[r²SCAN+rVV10] Cs2HgS2 [Pbam, orthorhombic]: volume = 36.3 Å³ per atom
[PET-OMat-S (machine-learned potential)] CdAl4Sb4S [R3m, rhombohedral]: volume = 29.4 Å³ per atom
[HSE06] HAlTeO5 [C2/c]: volume = 11.7 Å³ per atom
[r2SCAN] Sc0.5Mn0.5S [Fm-3m], random alloy: volume = 17.5 Å³ per atom